Crystal & Symmetry & Theory & Remark & Result \\
\hline
Ni2 Ru1 Si6 & Immm, orthorhombic & DFT-PBEsol & - & cell volume (18 atoms) 243.7 Å³ \\
Cu1 H6 Ra1 Rh1 & P2$_{1}$2$_{1}$2$_{1}$, orthorhombic & DFT-r2SCAN & - & cell volume 402.5 Å³; number of atoms in the cell 36 \\
Al1 Au1 Sr2 & R3m, rhombohedral & DFT-PBEsol & - & cell volume (hexagonal axes, 12 atoms) 412.6 Å³ \\
γ-MgH2 & Pbcn & DFT-r2SCAN & - & cell volume (Z = 4) 118.0 Å³ \\
Ir3Ge7-type Mo$_{3}$Sb$_{7}$ & - & LAK & - & cell volume (Z = 4) 931.6 Å³ \\
Br3 Cl1 In2 Pd1 & Amm2, orthorhombic & SevenNet-0 (machine-learned potential) & - & cell volume (Z = 2) 452.3 Å³ \\
CaPd2Au4 & I4/mmm & DFT-PBEsol & - & cell volume (14 atoms) 252.2 Å³; volume per atom 18.01 Å³ \\
In1 Sb4 Sc1 Sr3 & P$\bar{4}$m2, tetragonal & DFT-r2SCAN & - & cell volume 291.7 Å³; number of atoms in the cell 9 \\
C1 N1 Ta4 & I$\bar{4}$m2, tetragonal & SevenNet-l3i5 (machine-learned potential) & - & cell volume (12 atoms) 166.7 Å³; volume per atom 13.89 Å³ \\
Be3 F2 Si3 Sr4 & R3m, rhombohedral & DFT-r2SCAN & - & cell volume (hexagonal axes, Z = 3) 730.1 Å³ \\
F6 Ge1 N2 O8 S2 & P2$_{1}$/c, monoclinic & rev-vdW-DF2 & - & cell volume (38 atoms) 530.1 Å³; volume per atom 13.95 Å³ \\
Al1 Mo2 Rh1 & I4/mmm, tetragonal & DFT (LDA) & - & cell volume (8 atoms) 113.8 Å³ \\
Cs1 F7 W1 & Pa$\bar{3}$, cubic & DFT-r2SCAN & - & cell volume (Z = 8) 1203 Å³; volume per atom 16.71 Å³ \\
Al2 Cr1 Ge2 Nb3 & P3m1, trigonal & DFT-r2SCAN & not the ground state; doubtful & cell volume 134.4 Å³; number of atoms in the cell 8 \\
Au1 Pt1 & P4/mmm, tetragonal & DFT-PBEsol & - & cell volume 31.89 Å³; number of formula units Z 1; volume per atom 15.94 Å³ \\
Cr4 Si5 V2 & Ibam, orthorhombic & DFT-r2SCAN & - & cell volume (Z = 4) 536.4 Å³; volume per atom 12.19 Å³ \\
Ba2 O6 Ti1 Zr1 & Amm2, orthorhombic & DFT-PBE & - & cell volume (20 atoms) 289.8 Å³ \\
beta-HgS & F-43m & DFT-PBEsol & - & cell volume (8 atoms) 202.7 Å³ \\
Ba3 Li1 O21 Ta3 Zr5 & Cmc2$_{1}$, orthorhombic & DFT-r2SCAN & - & cell volume 1864 Å³; number of atoms in the cell 132; volume per atom 14.12 Å³ \\
Ba1 Sb2 Zn2 & P$\bar{3}$m1, trigonal & r2SCAN+SOC & - & cell volume (5 atoms) 145.4 Å³ \\
MgZn3O4 & P3m1 & MACE-MPA-0 (machine-learned potential) & - & cell volume 98.79 Å³; number of atoms in the cell 8 \\
N4 P2 Zn1 & I$\bar{4}$2d, tetragonal & DFT-r2SCAN & - & cell volume (Z = 4) 271.3 Å³ \\
C2 Cs2 Pd1 & P$\bar{3}$m1, trigonal & DFT-PBE & - & cell volume (5 atoms) 151.4 Å³ \\
chalcopyrite AgInTe$_{2}$ & - & r2SCAN+rVV10 & - & cell volume (Z = 4) 535.2 Å³ \\